Calculated properties

- mercury(II) metavanadate (HgV2O6) (Pbcn): r2SCAN+rVV10 unit cell volume (36 atoms) 404.3 Å³, volume per atom 11.23 Å³
- trimagnesium dinitride (Mg3N2) (P63/mmc): PBEsol+D3(BJ) conventional cell volume 122.2 Å³, number of formula units Z 2
- MgSc8SiS10 (C2/m): r²SCAN volume of the conventional unit cell 792.8 Å³, number of formula units Z 2, volume per atom 19.82 Å³
- MgPd5Si2 (Immm): r²SCAN unit cell volume 251.5 Å³, number of formula units Z 2
- Rb2TaSBr5 (I4mm): PET-OMat-S+D3(BJ) (machine-learned potential) cell volume 571.5 Å³, number of atoms in the cell 18
- CdGe2Cl6 (P-3m1): rVV10 cell volume V 231.7 Å³, number of formula units Z 1
- HfNb2WC3 (R3m): PET-OMat-S (machine-learned potential) unit-cell volume (hexagonal axes) 265.7 Å³, number of formula units Z 3
- AlGaAsSb (R3m): GGA-PBEsol unit cell volume (hexagonal axes) 312.0 Å³, number of formula units Z 3
- YAu2Al (Fm-3m): r2SCAN+rVV10 volume of the conventional unit cell (Z = 4) 309.9 Å³, volume per atom 19.37 Å³
- Hf2Au (I4/mmm): MACE-MPA-0 (a learned potential that was trained on PBE), at its own relaxed structure and not DFT's unit cell volume (Z = 2) 122.0 Å³, volume per atom 20.33 Å³
- MnCo2Bi3S6 (C2/m): GGA-PBEsol cell volume V (24 atoms) 469.3 Å³
- austenite (elemental iron): r²SCAN (remark: not the ground state; doubtful) unit-cell volume (4 atoms) 48.30 Å³